{"formula": "Ga3AlBP5", "sg": "R3m", "xc": "r2SCAN+SOC", "cell volume V (hexagonal axes) [Å³]": 559.3, "number of atoms in the cell": 30}
{"formula": "Co4H", "sg": "Pm-3m", "xc": "r2SCAN", "cell volume V (Z = 1) [Å³]": 44.95}
{"formula": "Ru2RhNiAl4", "sg": "P4mm", "xc": "HISS+SOC", "cell volume V (8 atoms) [Å³]": 101.5}
{"formula": "Heusler TiRu2Ga", "xc": "vdW-DF-cx", "cell volume V (Z = 4) [Å³]": 219.9}
{"formula": "YAl2O3N", "sg": "Cmcm", "xc": "r2SCAN", "cell volume V (28 atoms) [Å³]": 271.0, "volume per atom [Å³]": 9.680}
{"formula": "AgZn2InTe4", "sg": "I-42m", "xc": "HSE06", "cell volume V [Å³]": 504.0, "number of atoms in the cell": 16, "volume per atom [Å³]": 31.50}
{"formula": "RhAg2Cu2Al5", "sg": "Cm", "xc": "r2SCAN+rVV10", "cell volume V [Å³]": 304.7, "number of atoms in the cell": 20}
{"formula": "MgCo2O4", "sg": "Pmmn", "xc": "r2SCAN+rVV10", "cell volume V [Å³]": 262.9, "number of atoms in the cell": 28}
{"formula": "CsBiBr4", "sg": "P2_1/c", "xc": "r2SCAN+rVV10", "cell volume V [Å³]": 922.1, "number of atoms in the cell": 24}
{"formula": "WRu2Al", "sg": "P4/mmm", "xc": "r2SCAN", "cell volume V [Å³]": 56.00, "number of atoms in the cell": 4}
{"formula": "Sr3PBi", "sg": "P-6m2", "xc": "r2SCAN", "cell volume V (Z = 1) [Å³]": 215.6, "volume per atom [Å³]": 43.12}
{"formula": "SbB2N3", "sg": "Cm", "xc": "LDA", "remark": "doubtful: it relaxed to a cell whose proportions differ from the given one's by over 8%", "cell volume V [Å³]": 309.4, "number of atoms in the cell": 24}
{"formula": "HfTi2S6", "sg": "P-31m", "xc": "rVV10", "cell volume V (9 atoms) [Å³]": 185.9}
{"formula": "WRuN", "sg": "R3m", "xc": "LDA", "cell volume V (hexagonal axes) [Å³]": 101.6, "number of formula units Z": 3}
{"formula": "Na2ThAs2", "sg": "P-3m1", "xc": "PET-OMat-S (machine-learned potential)", "cell volume V (Z = 1) [Å³]": 133.9}
{"formula": "FeRh2Al3", "sg": "P4/mmm", "xc": "MACE-MPA-0 (machine-learned potential)", "cell volume V (6 atoms) [Å³]": 77.33, "volume per atom [Å³]": 12.89}